Calculated properties

r2SCAN+rVV10 predicts that Cs2CuFeCl6 (space group I4/mmm) has a unit cell volume (Z = 2) of 492.4 Å³.
r2SCAN gives FeCo5In4 (space group P4/mmm) a unit cell volume of 143.3 Å³ and a number of formula units Z of 1.